[DFT-PBEsol] cubic V6PtCd [Pm-3]: mean atomic volume = 13.9 Å^3/atom
[r2SCAN+D4] AuAsS2 [Pm]: mean atomic volume = 23.7 Å^3/atom
[PET-OMat-S (machine-learned potential)] monoclinic SrAu3Si2 [C2/m]: mean atomic volume = 20.6 Å^3/atom
[r2SCAN+U] monoclinic NaCa5Ni4O12 [C2]: mean atomic volume = 11.2 Å^3/atom